| Formula | Space group | Functional | Result |
|---|---|---|---|
| orthorhombic Pb3MgS4 | Pmn2_1 | HSE06 hybrid DFT | conventional cell volume 404.0 Å³; number of atoms in the cell 16 |
| InSb3F18 | P-3c1 | r2SCAN+rVV10 | conventional cell volume 587.0 Å³; number of formula units Z 2 |